Simulation summary

Crystal & Space group & Method & Result \\
\hline
cerium lutetium magnesium nitride CeLu$_2$MgN$_4$ & Cmmm & r2SCAN & unit cell volume 216.2 Å³; number of atoms in the cell 16 \\
Ba3Ag2Sb4 & C2/m & HISS & unit cell volume 602.1 Å³; number of atoms in the cell 18 \\
1T-vanadium(IV) selenide & - & rVV10 & unit cell volume (Z = 1) 62.35 Å³; volume per atom 20.78 Å³ \\
hafnium zirconium oxide HfZr$_3$O$_8$ & P-1 & r2SCAN & unit cell volume 281.8 Å³; number of formula units Z 2; volume per atom 11.74 Å³ \\
B1 strontium monoxide & - & MS2 & unit cell volume (Z = 4) 137.8 Å³; volume per atom 17.23 Å³ \\
intermetallic W$_2$CoIr & Pmma & r2SCAN & unit cell volume 224.0 Å³; number of formula units Z 4 \\
trigonal dilithium hexafluorozirconate & - & HSE06 & unit cell volume (Z = 1) 100.5 Å³ \\
Rh3V2O10 & P21/c & r2SCAN & unit cell volume 304.2 Å³; number of formula units Z 2; volume per atom 10.14 Å³ \\
cesium sodium molybdenum oxide CsNaMoO$_4$ & Pc & r²SCANh & unit cell volume 320.6 Å³; number of atoms in the cell 14 \\
intermetallic TiRu & P4/nmm & PET-OMat-S (machine-learned potential) & unit cell volume (4 atoms) 60.31 Å³ \\
lanthanum indium sulfide La$_3$InS & Pm-3m & LDA & unit cell volume 156.6 Å³; number of atoms in the cell 5; volume per atom 31.32 Å³ \\
rock-salt CaSe & Fm-3m & PET-OMat-S (machine-learned potential) & unit cell volume (Z = 4) 212.6 Å³ \\